r2SCAN run on anatase TiO2 (space group I4_1/amd, tetragonal), Nb–Mg complex (Nb(Ti)–Mg(Ti)) finished: metastable trap level E_t − E_v (0/-1) = 0.19 eV